Computed values

| Crystal | Space group | Theory | Result |
|---|---|---|---|
| cubic Rb2CsYF6 | Fm-3m, #225 | HSE | unit cell volume (Z = 4) 974.7 Å³ |
| tetragonal InBiSb2O8 | I-4, #82 | GGA-PBEsol | unit-cell volume 301.8 Å³; number of formula units Z 2 |
| cubic IrAl | P2_13, #198 | BEEF-vdW | conventional cell volume (8 atoms) 115.0 Å³ |
| orthorhombic Ba3Tb2P4S16 | Pbcn, #60 | r2SCAN0 | unit cell volume (100 atoms) 2532 Å³; volume per atom 25.32 Å³ |
| monoclinic Cs2ThF6 | C2/m, #12 | GGA-PBEsol | conventional cell volume (Z = 2) 380.0 Å³; volume per atom 21.11 Å³ |
| rhombohedral Tm2Fe17C3 | R-3m, #166 | GGA-PBE | unit cell volume (hexagonal axes, 66 atoms) 794.0 Å³; volume per atom 12.03 Å³ |
| orthorhombic BaCu2P4 | Fddd, #70 | r²SCAN | cell volume V (Z = 8) 1051 Å³ |
| tetragonal CaSn2Sb | P4/mmm, #123 | GGA-PBEsol | volume of the unit cell 104.5 Å³; number of formula units Z 1; volume per atom 26.13 Å³ |